Within r²SCAN, Zr2Fe3Ga [P63/mmc] (remark: other calculations of this phase find no net moment) is found to have a magnetic moment of 3.92 μB per formula unit.
CuSb4I11Br8Cl24 [P-1] was studied in rev-vdW-DF2, where its magnetic moment per formula unit equals 0.00 μB.